DFT results

[Boltzmann equation in PET-MAD, on a structure that the potential relaxed and DFT didn't] vacancy-ordered double perovskite Cs2SnCl6, temperature: 300: mean phonon thermal conductivity κph at 300 K from the Peierls-Boltzmann equation with a learned interatomic potential = 0.48 W/mK, MLIP-BTE lattice thermal conductivity κL in the best-conducting direction at 300 K = 0.48 W/mK, phonon thermal conductivity κph in the direction where it is lowest, from the Boltzmann equation with an ML potential at 300 K = 0.48 W/mK, κL,max/κL,min at 300 K (MLIP, BTE) = 1.00, κL,avg (300 K, isotopically pure, BTE, MLIP) = 0.49 W/mK, MLIP-predicted mean relative line width of the phonon modes at 300 K from the Peierls-Boltzmann equation = 7.96 %
[Boltzmann equation in PET-MAD, on a structure that the potential relaxed and DFT didn't] cubic yttrium indium gallium oxide Y3In2Ga3O12 (Ia-3d), temperature: 300: mean phonon thermal conductivity κph at 300 K from the Peierls-Boltzmann equation with a learned interatomic potential = 6.02 W/mK, MLIP-BTE lattice thermal conductivity κL in the best-conducting direction at 300 K = 6.02 W/mK, phonon thermal conductivity κph in the direction where it is lowest, from the Boltzmann equation with an ML potential at 300 K = 6.02 W/mK, κL,max/κL,min at 300 K (MLIP, BTE) = 1.00, κL,avg (300 K, isotopically pure, BTE, MLIP) = 6.03 W/mK, MLIP-predicted mean relative line width of the phonon modes at 300 K from the Peierls-Boltzmann equation = 1.72 %
[Boltzmann equation in PET-MAD, on a structure that the potential relaxed and DFT didn't] monoclinic calcium vanadium oxide Ca3V2O8 (P21/c), temperature: 300: mean phonon thermal conductivity κph at 300 K from the Peierls-Boltzmann equation with a learned interatomic potential = 2.97 W/mK, MLIP-BTE lattice thermal conductivity κL in the best-conducting direction at 300 K = 3.84 W/mK, phonon thermal conductivity κph in the direction where it is lowest, from the Boltzmann equation with an ML potential at 300 K = 1.56 W/mK, κL,max/κL,min at 300 K (MLIP, BTE) = 2.46, κL,avg (300 K, isotopically pure, BTE, MLIP) = 2.98 W/mK, MLIP-predicted mean relative line width of the phonon modes at 300 K from the Peierls-Boltzmann equation = 2.36 % [measured: Ca3V2O8 (R3c): thermal conductivity 0.014 W/(cm K) (single crystal)]
[Boltzmann equation in PET-OMat, on a structure that the potential relaxed and DFT didn't] Sr2Co(SeO3)3 (P-1), temperature: 300 (remark: without scattering by spins): mean phonon thermal conductivity κph at 300 K from the Peierls-Boltzmann equation with a learned interatomic potential = 0.85 W/mK, MLIP-BTE lattice thermal conductivity κL in the best-conducting direction at 300 K = 1.03 W/mK, phonon thermal conductivity κph in the direction where it is lowest, from the Boltzmann equation with an ML potential at 300 K = 0.72 W/mK, κL,max/κL,min at 300 K (MLIP, BTE) = 1.42, κL,avg (300 K, isotopically pure, BTE, MLIP) = 0.86 W/mK, a-axis lattice thermal conductivity at 300 K (BTE, machine-learned potential) = 0.80 W/mK
[Boltzmann equation in PET-MAD, on a structure that the potential relaxed and DFT didn't] Rb2V2WTeO12 (C2), temperature: 300: mean phonon thermal conductivity κph at 300 K from the Peierls-Boltzmann equation with a learned interatomic potential = 1.54 W/mK, MLIP-BTE lattice thermal conductivity κL in the best-conducting direction at 300 K = 1.98 W/mK, phonon thermal conductivity κph in the direction where it is lowest, from the Boltzmann equation with an ML potential at 300 K = 1.10 W/mK, κL,max/κL,min at 300 K (MLIP, BTE) = 1.81, κL,avg (300 K, isotopically pure, BTE, MLIP) = 1.54 W/mK, MLIP-predicted mean relative line width of the phonon modes at 300 K from the Peierls-Boltzmann equation = 3.17 %
[Boltzmann equation in PET-MAD, on a structure that the potential relaxed and DFT didn't] CuPd3O4 (Pnnm), temperature: 300: mean phonon thermal conductivity κph at 300 K from the Peierls-Boltzmann equation with a learned interatomic potential = 35.54 W/mK, MLIP-BTE lattice thermal conductivity κL in the best-conducting direction at 300 K = 39.19 W/mK, phonon thermal conductivity κph in the direction where it is lowest, from the Boltzmann equation with an ML potential at 300 K = 32.73 W/mK, κL,max/κL,min at 300 K (MLIP, BTE) = 1.20, κL,avg (300 K, isotopically pure, BTE, MLIP) = 37.78 W/mK, MLIP-predicted mean relative line width of the phonon modes at 300 K from the Peierls-Boltzmann equation = 0.68 %
[Boltzmann equation in PET-MAD, on a structure that the potential relaxed and DFT didn't] trigonal YHfONSe (P-3m1), temperature: 300: mean phonon thermal conductivity κph at 300 K from the Peierls-Boltzmann equation with a learned interatomic potential = 8.70 W/mK, MLIP-BTE lattice thermal conductivity κL in the best-conducting direction at 300 K = 11.13 W/mK, phonon thermal conductivity κph in the direction where it is lowest, from the Boltzmann equation with an ML potential at 300 K = 3.84 W/mK, κL,max/κL,min at 300 K (MLIP, BTE) = 2.90, κL,avg (300 K, isotopically pure, BTE, MLIP) = 9.21 W/mK, MLIP-predicted mean relative line width of the phonon modes at 300 K from the Peierls-Boltzmann equation = 0.95 %
[Boltzmann equation in PET-OMAD, on a structure that the potential relaxed and DFT didn't] monoclinic bismuth selenide BiSe2 (C2/m), temperature: 300: mean phonon thermal conductivity κph at 300 K from the Peierls-Boltzmann equation with a learned interatomic potential = 0.80 W/mK, MLIP-BTE lattice thermal conductivity κL in the best-conducting direction at 300 K = 1.29 W/mK, κL,avg (300 K, isotopically pure, BTE, MLIP) = 0.80 W/mK, MLIP-predicted mean relative line width of the phonon modes at 300 K from the Peierls-Boltzmann equation = 4.27 %, off-diagonal share of the lattice thermal conductivity at 300 K in an MLIP-based BTE calculation = 15.57 %, τ_4ph⁻¹/τ_tot⁻¹ for heat-carrying phonons at T = 300 K (machine-learned potential, Boltzmann equation) = 15.1 %
[Boltzmann equation in PET-MAD, on a structure that the potential relaxed and DFT didn't] rhombohedral LiCa3AlO2N2 (R3m), temperature: 300, grain: 20: mean phonon thermal conductivity κph at 300 K from the Peierls-Boltzmann equation with a learned interatomic potential = 11.88 W/mK, MLIP-BTE lattice thermal conductivity κL in the best-conducting direction at 300 K = 13.01 W/mK, phonon thermal conductivity κph in the direction where it is lowest, from the Boltzmann equation with an ML potential at 300 K = 9.62 W/mK, κL,max/κL,min at 300 K (MLIP, BTE) = 1.35, κL,avg (300 K, isotopically pure, BTE, MLIP) = 12.12 W/mK, MLIP-predicted mean relative line width of the phonon modes at 300 K from the Peierls-Boltzmann equation = 1.39 %
[Boltzmann equation in PET-OMat, on a structure that the potential relaxed and DFT didn't] rhombohedral silver vanadium oxide AgVO2 (R-3m), temperature: 300: mean phonon thermal conductivity κph at 300 K from the Peierls-Boltzmann equation with a learned interatomic potential = 21.68 W/mK, MLIP-BTE lattice thermal conductivity κL in the best-conducting direction at 300 K = 26.87 W/mK, phonon thermal conductivity κph in the direction where it is lowest, from the Boltzmann equation with an ML potential at 300 K = 19.08 W/mK, κL,max/κL,min at 300 K (MLIP, BTE) = 1.41, κL,avg (300 K, isotopically pure, BTE, MLIP) = 21.85 W/mK, MLIP-predicted mean relative line width of the phonon modes at 300 K from the Peierls-Boltzmann equation = 1.40 %
[Boltzmann equation in PET-OMat, on a structure that the potential relaxed and DFT didn't] cubic Cs2Ni2(SeO4)3 (P213), temperature: 300 (remark: without scattering by spins): mean phonon thermal conductivity κph at 300 K from the Peierls-Boltzmann equation with a learned interatomic potential = 0.77 W/mK, MLIP-BTE lattice thermal conductivity κL in the best-conducting direction at 300 K = 0.77 W/mK, phonon thermal conductivity κph in the direction where it is lowest, from the Boltzmann equation with an ML potential at 300 K = 0.77 W/mK, κL,max/κL,min at 300 K (MLIP, BTE) = 1.00, κL,avg (300 K, isotopically pure, BTE, MLIP) = 0.77 W/mK, a-axis lattice thermal conductivity at 300 K (BTE, machine-learned potential) = 0.77 W/mK
[Boltzmann equation in PET-OMat, on a structure that the potential relaxed and DFT didn't] triclinic manganese tantalum oxide MnTaO4 (P-1), temperature: 300, grain: 20 (remark: without scattering by spins): mean phonon thermal conductivity κph at 300 K from the Peierls-Boltzmann equation with a learned interatomic potential = 7.13 W/mK, MLIP-BTE lattice thermal conductivity κL in the best-conducting direction at 300 K = 9.38 W/mK, phonon thermal conductivity κph in the direction where it is lowest, from the Boltzmann equation with an ML potential at 300 K = 4.40 W/mK, κL,max/κL,min at 300 K (MLIP, BTE) = 2.13, κL,avg (300 K, isotopically pure, BTE, MLIP) = 7.14 W/mK, a-axis lattice thermal conductivity at 300 K (BTE, machine-learned potential) = 6.95 W/mK
[Boltzmann equation in PET-MAD, on a structure that the potential relaxed and DFT didn't] rhombohedral calcium platinum oxide Ca2Pt3O8 (R-3m), temperature: 300: mean phonon thermal conductivity κph at 300 K from the Peierls-Boltzmann equation with a learned interatomic potential = 21.83 W/mK, MLIP-BTE lattice thermal conductivity κL in the best-conducting direction at 300 K = 26.01 W/mK, phonon thermal conductivity κph in the direction where it is lowest, from the Boltzmann equation with an ML potential at 300 K = 13.48 W/mK, κL,max/κL,min at 300 K (MLIP, BTE) = 1.93, κL,avg (300 K, isotopically pure, BTE, MLIP) = 22.05 W/mK, MLIP-predicted mean relative line width of the phonon modes at 300 K from the Peierls-Boltzmann equation = 0.77 %
[Boltzmann equation in PET-OMat, on a structure that the potential relaxed and DFT didn't] Pb2MnO4 (Pbam), temperature: 300: mean phonon thermal conductivity κph at 300 K from the Peierls-Boltzmann equation with a learned interatomic potential = 1.95 W/mK, MLIP-BTE lattice thermal conductivity κL in the best-conducting direction at 300 K = 3.09 W/mK, phonon thermal conductivity κph in the direction where it is lowest, from the Boltzmann equation with an ML potential at 300 K = 1.34 W/mK, κL,max/κL,min at 300 K (MLIP, BTE) = 2.30, κL,avg (300 K, isotopically pure, BTE, MLIP) = 1.96 W/mK, MLIP-predicted mean relative line width of the phonon modes at 300 K from the Peierls-Boltzmann equation = 3.30 %